Simulation summary

Ag2N2C2SO in Pm by r2SCAN+D3(BJ) (remark: doubtful: the cell and its end members may not have kept one structure) => mixing energy relative to AgNCO and AgNCS in the P21/m structure 33.05 meV per atom